First-principles data

Ti2Ta3Ge3 in P63/mcm
functional: r2SCAN meta-GGA
avg. Im ε_inter for λ from 800 to 2500 nm: 30

PtAg4Au in C2/m
functional: r2SCAN meta-GGA
avg. Im ε_inter for λ from 800 to 2500 nm: 24

LaCoRu in Imma
functional: r2SCAN meta-GGA
avg. Im ε_inter for λ from 800 to 2500 nm: 37

BaSrCa2Rh in P4/mmm
functional: r2SCAN meta-GGA
avg. Im ε_inter for λ from 800 to 2500 nm: 25

LiZrPd in P4/nmm
functional: r2SCAN meta-GGA
avg. Im ε_inter for λ from 800 to 2500 nm: 36

NbPt5Al in P4/mmm
functional: r2SCAN meta-GGA
avg. Im ε_inter for λ from 800 to 2500 nm: 23

Ba2Au3ZnSb4 in P-4m2
functional: r2SCAN+rVV10
avg. Im ε_inter for λ from 800 to 2500 nm: 16

SrMn2Pt3 in P6/mmm
functional: r2SCAN meta-GGA
avg. Im ε_inter for λ from 800 to 2500 nm: 37

Ti2AuN in Cmcm
functional: r2SCAN meta-GGA
avg. Im ε_inter for λ from 800 to 2500 nm: 40

Hf6MoPd in I4/mmm
functional: r2SCAN meta-GGA
avg. Im ε_inter for λ from 800 to 2500 nm: 44

SrIr in P63/mmc
functional: r2SCAN+rVV10
avg. Im ε_inter for λ from 800 to 2500 nm: 16

Ni4IrPd3 in I4/mmm
functional: r2SCAN meta-GGA
avg. Im ε_inter for λ from 800 to 2500 nm: 59

Sc2PtAuGa4 in Amm2
functional: r2SCAN meta-GGA
avg. Im ε_inter for λ from 800 to 2500 nm: 29

RbAcAu2Sb2 in P-3m1
functional: r2SCAN+rVV10
avg. Im ε_inter for λ from 800 to 2500 nm: 10

Cs2Au2Tl in C2/c
functional: r2SCAN meta-GGA
avg. Im ε_inter for λ from 800 to 2500 nm: 13

BaSrNiRh in R3m
functional: r2SCAN+rVV10
avg. Im ε_inter for λ from 800 to 2500 nm: 20